{"compound": "Al4Ti", "space_group": "R-3m", "method": "DFT (PBE)", "unit-cell volume (hexagonal axes) [Å³]": 250.5, "number of atoms in the cell": 15}
{"compound": "AlGaBN3", "space_group": "P3m1", "method": "r2SCAN meta-GGA", "unit-cell volume (Z = 1) [Å³]": 55.72, "volume per atom [Å³]": 9.287}
{"compound": "Zn3Se2Te", "space_group": "Imm2", "method": "OFR2", "unit-cell volume [Å³]": 288.6, "number of formula units Z": 2}
{"compound": "calcite-type VBO3", "space_group": "R-3c", "method": "HSE06 hybrid DFT", "unit-cell volume (hexagonal axes, 30 atoms) [Å³]": 268.2}
{"compound": "Ru3VB", "space_group": "Pm-3m", "method": "DFT (PBEsol)", "unit-cell volume (Z = 1) [Å³]": 62.87}
{"compound": "InZnZr2", "space_group": "P4/mmm", "method": "r²SCAN+D3(BJ)", "unit-cell volume (Z = 1) [Å³]": 78.93}
{"compound": "SbSeS", "space_group": "Cm", "method": "rVV10", "unit-cell volume [Å³]": 334.0, "number of formula units Z": 4}
{"compound": "Pd7Se6", "space_group": "Pm-3m", "method": "r2SCAN meta-GGA", "unit-cell volume (Z = 5) [Å³]": 1232, "volume per atom [Å³]": 18.96}
{"compound": "Ni3MgLa2Ge4", "space_group": "P-4m2", "method": "r2SCAN meta-GGA", "unit-cell volume (10 atoms) [Å³]": 181.9, "volume per atom [Å³]": 18.19}
{"compound": "PtCaGe", "space_group": "P2_13", "method": "r²SCAN+D3(BJ)+SOC", "unit-cell volume [Å³]": 263.9, "number of formula units Z": 4}
{"compound": "SnNiAc", "space_group": "P2_1/c", "method": "r2SCAN meta-GGA", "unit-cell volume [Å³]": 307.1, "number of atoms in the cell": 12, "volume per atom [Å³]": 25.59}
{"compound": "Zn2SiS4", "space_group": "I-42m", "method": "r²SCANh", "unit-cell volume [Å³]": 289.5, "number of formula units Z": 2}